Simulation summary

According to PBEsol+DMFT, hexagonal VB₂ has an electronic specific heat coefficient Cel/T of 3.546 mJ/(mol K²). Experimentally, VB2 (P6/mmm) has a Sommerfeld coefficient of 4.74 mJ/(mol K²). At the r2SCAN level, Mn₂RhSi (space group #216) shows an energy above hull (E_hull) of 111 meV/atom, a cohesive energy of 4.59 eV per atom, a DOS at EF of 0.75 per eV per atom, a bare electronic specific heat coefficient γ of 7.08 mJ/(mol K²) and a mass density of 7.60 g/cm³. At the r2SCAN level, Zr₄Pt₂In₅ (space group #10) shows an energy above hull (E_hull) of 47 meV/atom, a cohesive energy of 4.85 eV per atom, a DOS at EF of 0.47 per eV per atom, a bare electronic specific heat coefficient γ of 12.1 mJ/(mol K²), a mass density of 9.38 g/cm³ and a ΔEf with SOC of -0.654 eV per atom. At the r²SCAN, harmonic level, Y₇In₃N₂ (space group #65) shows a lattice vibrational entropy (r2SCAN, T = 298 K) of 415 J/(mol K), a largest vibrational wavenumber at the Brillouin-zone centre (r2SCAN, LO shift omitted) of 426 cm-1, a wavenumber of the largest imaginary mode at the r²SCAN level (written as negative, 0 if absent) of 0 cm-1, a lowest zone-centre optical mode frequency calculated with r2SCAN (negative if imaginary) of 60 cm-1, a mean phonon wavenumber at the r²SCAN level of 173 cm-1 and a vibrational zero-point energy at the r²SCAN level of 32.2 meV/atom. According to r2SCAN, Sc4AsTe3 (space group Cmmm) has a CV,m at 50 K of 69.6 J/(mol K), a CV,m at 100 K of 137.6 J/(mol K), a CV,m at 200 K of 180.0 J/(mol K), a CV,m at 298 K of 190.4 J/(mol K), a CV,m at 600 K of 196.8 J/(mol K) and a CV,m at 1000 K of 198.4 J/(mol K). At the r2SCAN level, Zr₄C₂BiAs (space group #187) shows an energy above hull (E_hull) of 37 meV/atom, a cohesive energy of 6.35 eV per atom, a DOS at EF of 0.48 per eV per atom, a bare electronic specific heat coefficient γ of 8.96 mJ/(mol K²), a mass density of 7.92 g/cm³ and a ΔEf with SOC of -0.946 eV per atom. At the r2SCAN level, Ba3MgPtO6 (space group R-3c) shows a phonon contribution to the entropy (T = 50 K) of 23 J/(mol K), a phonon contribution to the entropy (T = 100 K) of 79 J/(mol K), a phonon contribution to the entropy (T = 200 K) of 186 J/(mol K), a phonon contribution to the entropy (T = 298 K) of 271 J/(mol K), a phonon contribution to the entropy (T = 600 K) of 444 J/(mol K) and a phonon contribution to the entropy (T = 1000 K) of 580 J/(mol K). According to r²SCAN+rVV10, rock-salt SrS (space group #225) has a CV,m at 50 K of 13.8 J/(mol K), a CV,m at 100 K of 32.0 J/(mol K), a CV,m at 200 K of 44.0 J/(mol K), a CV,m at 298 K of 47.2 J/(mol K), a CV,m at 600 K of 49.2 J/(mol K) and a CV,m at 1000 K of 49.6 J/(mol K). Experiment gives SrS (Fm-3m) a heat capacity of 48.7 J/(mol K) (298 K). According to r2SCAN, Y₂Pt₉Sb (space group #123) has an energy above hull (E_hull) of 47 meV/atom, a cohesive energy of 5.93 eV per atom, a DOS at EF of 0.45 per eV per atom, a bare electronic specific heat coefficient γ of 12.7 mJ/(mol K²), a mass density of 16.75 g/cm³ and a ΔEf with SOC of -0.724 eV per atom. According to PBEsol+DMFT, Nb₃V₃C₅N (space group #123) has an electronic specific heat coefficient Cel/T of 24.92 mJ/(mol K²). At the r2SCAN level, V₆FeNi (space group #200) shows an energy above hull (E_hull) of 0.0 meV/atom, a cohesive energy of 4.80 eV per atom, a DOS at EF of 0.69 per eV per atom, a bare electronic specific heat coefficient γ of 13.04 mJ/(mol K²) and a mass density of 7.01 g/cm³. At the r2SCAN level, Y₂Co₃NiP₄ (space group #115) shows an energy above hull (E_hull) of 22 meV/atom, a cohesive energy of 5.09 eV per atom, a DOS at EF of 0.32 per eV per atom, a bare electronic specific heat coefficient γ of 7.6 mJ/(mol K²) and a mass density of 6.44 g/cm³. At the r2SCAN level, CmAg₅ (space group #216) shows an energy above hull (E_hull) of 12 meV/atom, a cohesive energy of 3.15 eV per atom, a DOS at EF of 0.53 per eV per atom, a bare electronic specific heat coefficient γ of 1.49 ×10⁻⁴ k_B/K per atom, a mass density of 10.98 g/cm³ and a total magnetic moment of 7.41 μB per formula unit. According to PET-OMAD-S (machine-learned potential), MoIr (space group P4/mmm) has a S at 298.15 K of 68.30 J/(mol K). According to r2SCAN, half-Heusler MgNiBi has a phonon contribution to the entropy (T = 50 K) of 12.6 J/(mol K), a phonon contribution to the entropy (T = 100 K) of 39.0 J/(mol K), a phonon contribution to the entropy (T = 200 K) of 80.4 J/(mol K), a phonon contribution to the entropy (T = 298 K) of 108.0 J/(mol K), a phonon contribution to the entropy (T = 600 K) of 159.0 J/(mol K) and a phonon contribution to the entropy (T = 1000 K) of 196.8 J/(mol K). According to r2SCAN, Ca₂NpPuP₄ (space group #10) has an energy above hull (E_hull) of 9 meV/atom, a cohesive energy of 4.56 eV per atom, a DOS at EF of 0.36 per eV per atom, a bare electronic specific heat coefficient γ of 6.88 mJ/(mol K²), a mass density of 5.93 g/cm³ and a ΔEf with SOC of -1.413 eV per atom.